DFT (PBEsol) run on orthorhombic ZnAg2Cl4 [Aem2, no. 39] finished: ΔE relative to the I-4 configuration = 29.58 meV atom⁻¹